Computed values

When Ag6Au2Zn [C2/m] is calculated with DFT-r2SCAN, the bare Drude plasma energy is 7.68 eV, the minimum unscreened ħω_p over polarizations is 7.36 eV, the −ε′/ε″ (633 nm) is 3.4, the solar-weighted absorptance of an optically thick sample is 15 %, the visible light transmittance of a 10 nm film is 49 % and the width of the hyperbolic region is 0.00 eV.

When MgGa4Al7Nb3O24 [Cm] is calculated with DFT-r2SCAN, the low-frequency dielectric constant is 23.8.

When CoFeCrO4 [Imma] is calculated with r²SCAN+U, the electric field gradient (EFG) V_zz at chromium nuclei is 1.15 ×10²¹ V/m², the (V_xx − V_yy)/V_zz at the Cr site is 0.86, the magnitude of C_Q(Cr) is 4.17 MHz and the highest NQR transition frequency for Cr is 2.33 MHz.

When P2_13 ZrOS (100) with a Fm-3m LaS (100) overlayer is calculated with r²SCAN+rVV10, the shortest nearest-neighbor distance across the interface is 2.42 angstrom and the potential step due to the interface dipole is -2.08 eV.

When the (11-4) surface of Ag3FeV2O8 [C2/c] (ending in O over O and O) is calculated with r²SCAN+U, the magnetization integrated within the sphere around each topmost Fe atom is 3.90 μB.

We ran DFT-r2SCAN on SrIrNiP2 [I-4m2] and found that its out-of-plane (c-axis) ρλ product is 23.14 10⁻¹⁶ Ω m².

We ran r²SCAN+rVV10 on Tl2HgBr4 [C2/m] and found that its DOS effective mass m_d* of the conduction band is 1.0 m_e, its effective conduction band density of states (300 K) is 2.6e+19 cm^-3, its spacing of the two lowest CBs is 1.77 eV, its effective hole mass is 1.1 m_e, its DOS effective mass m*_DOS (holes) is 2.2 m_e and its VB effective density of states at 300 K is 8.4e+19 cm^-3.

We ran DFT-r2SCAN on AgGa2Al3 [C2/m] and found that its CIELAB lightness L* is 93, its a* value is 0.00, its b* is -1 and its CIE 1976 a,b chroma is 1.

We ran DD-RSH-CAM on an interstitial H atom (H_i) in α-Li3AlF6 and found that its ε(+1/−1) − E_v is 10.06 eV and its E_c − ε(+1/−1) is 5.50 eV.

When P2_1/c La2Si2O7 (001) with a Pnma GeSe (100) overlayer is calculated with r²SCAN+rVV10, the work of separation is 0.63 J/m2, the shortest nearest-neighbor distance across the interface is 1.94 angstrom and the potential step due to the interface dipole is 1.38 eV.

We ran DFT-PBEsol on C15 YbCo2 and found that its frequency of the lowest Γ-point optical mode (negative values denote imaginary frequencies) is 118.9 cm^-1.

We ran r²SCAN+rVV10 with HSE06 band edges on a P-3m1 PdTe2 (0001) contact to Ia-3 Dy2O3 (110) (remark: this method failed a lab check: a barrier's change between two metals on one substrate; 4f levels left out) and found that its Schottky barrier height for electrons is 3.14 eV and its Schottky barrier height for holes is 2.35 eV.

We ran DFT-r2SCAN on Mg7Ag3 [C2/m] and found that its calculated band gap is 0.00 eV.

We ran r²SCAN+SOC on CaPdAgGa [R3m] and found that its formation energy from the elements is -0.50 eV per atom.

We ran DFT-r2SCAN on Rb2PtC2 [P-3m1] (at 600 K) and found that its median velocity of phonons carrying heat along the worst-conducting direction is 1.0 km s⁻¹ and its median lifetime of heat-carrying phonons along the direction of lowest thermal conductivity is 4.4 ps.

When La6NiRh2 [P21/c] is calculated with DFT-r2SCAN, the average volume per atom is 30.0 A^3/atom.